Simulation summary

Q: What does DFT-r2SCAN give for Cu1 In3 La1 (space group No. 42)?
A: The unit cell volume is 478.6 Å³ and the number of formula units Z is 4.

Task: estimate the DFT-r2SCAN result for Ga2 Hf6 O1 (space group No. 225).
Answer: unit cell volume 654.8 Å³ and number of formula units Z 4

Task: estimate the DFT-r2SCAN result for As1 Ca1 Mg2 N1 (space group No. 123).
Answer: unit cell volume (5 atoms) 85.38 Å³ and volume per atom 17.08 Å³

Q: What does r2SCAN+rVV10 give for Ti3AlN (space group Pm-3m)?
A: The unit cell volume is 69.10 Å³ and the number of atoms in the cell is 5.

Task: estimate the MACE-MPA-0 (machine-learned potential) result for Pb2NbZrO6 (space group Fm-3m).
Answer: unit cell volume 573.4 Å³ and number of atoms in the cell 40

Q: What does DFT-r2SCAN give for Co8 Y3 Zr1 (space group No. 160)?
A: The unit cell volume (hexagonal axes, 36 atoms) is 538.6 Å³.

Q: What does DFT-PBEsol give for Ba2GeO4 (space group Fddd)?
A: The unit cell volume is 1016 Å³ and the number of formula units Z is 8.

Task: estimate the rev-vdW-DF2 result for TaS2 (tantalum(IV) sulfide) (space group No. 42).
Answer: unit cell volume 232.6 Å³, number of formula units Z 4 and volume per atom 19.38 Å³

Q: What does MACE-MPA-0 (machine-learned potential) give for Ba2 O3 Zn1 (space group No. 15)?
A: The unit cell volume is 879.8 Å³ and the number of formula units Z is 8.

Task: estimate the DFT-PBEsol result for CsRbI2 (space group P-3m1).
Answer: unit cell volume 208.5 Å³, number of atoms in the cell 4 and volume per atom 52.12 Å³

Q: What does SevenNet-0 (machine-learned potential) give for ordered BeHf0.25Ti0.75Si (space group No. 10)?
A: The unit cell volume is 156.9 Å³ and the number of atoms in the cell is 12.

Task: estimate the HISS result for Ga3 Y1 (space group No. 139).
Answer: unit cell volume (Z = 8) 624.7 Å³

Q: What does PET-MAD-S 1.6+D3(BJ) (machine-learned potential) give for Hf3 Pt1 S8 (space group No. 164)?
A: The unit cell volume (Z = 1) is 255.4 Å³ and the volume per atom is 21.28 Å³.

Q: What does DFT-PBEsol give for Mo1 N2 W1 (space group No. 187)?
A: The unit cell volume is 39.99 Å³ and the number of formula units Z is 1.

Q: What does r2SCAN+rVV10 give for fluorite calcium fluoride?
A: The unit cell volume (Z = 4) is 159.0 Å³ and the volume per atom is 13.25 Å³.

Task: estimate the DFT-PBEsol result for Cs2PbTe2 (space group Ibam).
Answer: unit cell volume (Z = 4) 979.2 Å³ and volume per atom 48.96 Å³

Task: estimate the r2SCAN+rVV10 result for Hf2 Se6 Zr1 (space group No. 12).
Answer: unit cell volume 468.4 Å³ and number of formula units Z 2

Q: What does DFT-r2SCAN give for Au1 Ba2 Ca1 Sr1 (space group No. 123)?
A: The unit cell volume (5 atoms) is 256.4 Å³.

Task: estimate the MACE-MPA-0 (machine-learned potential) result for Ge3 Nb2 Si1 Ta4 Zr2 (space group No. 107).
Answer: unit cell volume 430.3 Å³, number of formula units Z 2 and volume per atom 17.93 Å³

Q: What does DFT-r2SCAN give for Fe1 La1 O4 (space group No. 141)?
A: The unit cell volume is 359.3 Å³, the number of formula units Z is 4 and the volume per atom is 14.97 Å³.

Task: estimate the HSEsol result for Ni2 O7 Y2 (space group No. 227).
Answer: unit cell volume 907.3 Å³ and number of atoms in the cell 88

Q: What does DFT-PBE give for H1 Sc2 (space group No. 156)?
A: The unit cell volume is 51.69 Å³ and the number of formula units Z is 1.

Task: estimate the DFT-r2SCAN result for La2RuSi3 (space group Fmmm).
Answer: unit cell volume (48 atoms) 1047 Å³ and volume per atom 21.82 Å³

Task: estimate the HISS result for Al2 Co1 Pt2 Ru1 Ti2 (space group No. 21).
Answer: unit cell volume (Z = 2) 224.6 Å³